Calculated properties

r2SCAN run on BaEuCd4 (P6/mmm) finished: magnetic moment per formula unit = 0.00 μB
HSE06 run on Fe3Ni (P2/m) finished: magnetic moment = 9.38 μB/formula unit
PBEsol run on Hf2MnTe4 (C2/m) (remark: another spin order may be lower) finished: total magnetic moment = 3.78 μB/formula unit
AM05+SOC run on Ba2Mn2O5 (P4/mmm) (remark: not the ground state) finished: net moment = 7.80 μB/formula unit
N12-SX run on chromium diarsenide (CrAs2) (Pnnm) (remark: not the ground state) finished: magnetic moment per formula unit = 2.00 μB
r2SCAN run on molybdic anhydride (MoO3) (R-3c) finished: magnetic moment per formula unit = 0.00 μB
HSE06 run on MgBeH4 (C2221) finished: total magnetic moment = 0.00 μB per formula unit
r²SCAN+D4 run on ZnGeS3 (Cm) finished: magnetic moment per formula unit = 0.00 μB
HSE06 run on Bi4Mn3ScO12 (C2) (remark: the magnetic order is undecided) finished: total spin moment per formula unit = 12.0 μB
BLYP run on HfFeHg4 (F-43m) (remark: another spin order may be lower) finished: magnetic moment = 1.91 μB per formula unit
HSE06+D3 run on delta-titanium(II) hydride (Fm-3m) finished: total spin moment = 0.32 μB per formula unit
r2SCAN run on Y4FeZn (C2/c) finished: total spin moment = 0.00 μB per formula unit
r2SCAN run on HfFeSi3 (Immm) finished: magnetic moment per formula unit = 0.00 μB
r2SCAN run on Be6SiC4 (R3m) finished: total spin moment per formula unit = 0.00 μB
GAM run on HoCd2 (P6/mmm) (remark: other calculations of this phase find no net moment) finished: total magnetic moment per formula unit = 3.47 μB
r²SCAN+U run on KPuSnF6 (P3) finished: total magnetic moment per formula unit = 0.00 μB
r2SCAN run on Li2SrSiS4 (I-42m) finished: magnetic moment per formula unit = 0.00 μB
r2SCAN run on Mn2Cu3CoO6 (C2/m) (remark: another spin order may be lower) finished: total magnetic moment = 10.00 μB per formula unit
r2SCAN run on Ta4NbSi3 (I4/mcm) finished: magnetic moment per formula unit = 0.00 μB
PBE run on Hf4N5I (P-3m1) finished: magnetic moment per formula unit = 0.00 μB
PBE+U run on SrCoF5 (C2/c) finished: total magnetic moment per formula unit = 0.00 μB
r²SCAN+rVV10 run on SrGdCuSe3 (Pnma) finished: total magnetic moment per formula unit = 0.00 μB
PBE run on La4MgMn4I (P4/m) finished: total spin moment per formula unit = 11.46 μB
PBEsol run on TbNi2B2C (I4/mmm) (remark: other calculations of this phase find no net moment) finished: total magnetic moment = 5.83 μB/formula unit